Calculated properties

formula & space group & system & theory & near-Fermi-level density of states (DOS, window half-width ≈ 0.4 eV) [states/eV per atom] \\
\hline
Ca2CuO3 & Immm & Bi substituting for Cu, 20% Bi & LDA & 0.161 \\
Al₃B₃N₄As₂ & P3m1, trigonal & - & r2SCAN & 0.106 \\